Simulation summary

trigonal SnWS₂Te₂ (#156) by r2SCAN+rVV10 -> lowest optical phonon at the zone centre (negative if imaginary) 19.15 cm⁻¹
Zn2Si2PAs3 (C2) by DFT (PBEsol) -> lowest optical phonon at the zone centre (negative if imaginary) 77.32 cm⁻¹